Computed values

Within r²SCAN+rVV10, Bi3InTe6 (No. 160) is found to have a vibrational entropy (50 K) of 110 J/(mol K), a vibrational entropy (100 K) of 242 J/(mol K), a vibrational entropy (200 K) of 403 J/(mol K), a vibrational entropy (298 K) of 500 J/(mol K), a vibrational entropy (600 K) of 673 J/(mol K) and a vibrational entropy (1000 K) of 800 J/(mol K).
Within PBEsol+DMFT, Cu2NiSn (No. 123) (-1.5% strain applied along the [110] axis) is found to have an electronic heat capacity coefficient γ of 4.348 mJ/(mol K²).
La6Co2Ga (Immm) was studied in r2SCAN, where its energy above hull equals 38 meV/atom, its cohesive energy equals 4.16 eV/atom, its states at Fermi level equals 0.91 per eV per atom, its unenhanced Sommerfeld coefficient equals 19.35 mJ/(mol K²) and its density equals 6.74 g/cm³.
Within r2SCAN, TiPd12Cu3 (No. 123) is found to have an energy above hull of 30 meV/atom, a cohesive energy of 4.32 eV/atom, a states at Fermi level of 0.96 per eV per atom, an unenhanced Sommerfeld coefficient of 36.3 mJ/(mol K²) and a density of 10.99 g/cm³.
Within r2SCAN, Ca2Pt3InSi4 (No. 115) is found to have an energy above hull of 44 meV/atom, a cohesive energy of 5.05 eV/atom, a states at Fermi level of 0.35 per eV per atom, an unenhanced Sommerfeld coefficient of 8.3 mJ/(mol K²), a density of 8.12 g/cm³ and a formation energy with spin-orbit coupling of -0.818 eV/atom.
SrNi3Zn9 (No. 12) was studied in r2SCAN, where its energy above hull equals 44 meV/atom, its cohesive energy equals 2.44 eV/atom, its states at Fermi level equals 0.38 per eV per atom, its unenhanced Sommerfeld coefficient equals 11.6 mJ/(mol K²) and its density equals 7.44 g/cm³.
a-B61C21N18 (density 2.033 g/cm³) was studied in r²SCAN+rVV10 (remark: a learned potential made the glass), where its vibrational entropy at 300 K equals 0.909 k_B per atom and its zero-point energy equals 134 meV/atom.
Within r2SCAN, Hf2PtCu (No. 11) is found to have an energy above hull of 3 meV/atom, a cohesive energy of 6.27 eV/atom, a states at Fermi level of 0.57 per eV per atom, an unenhanced Sommerfeld coefficient of 5.36 mJ/(mol K²), a density of 14.33 g/cm³ and a formation energy with spin-orbit coupling of -0.706 eV/atom.